Calculated properties

Within HISS, RhPdAs [P4/nmm] is found to have a cell volume (6 atoms) of 91.17 Å³ and a volume per atom of 15.19 Å³.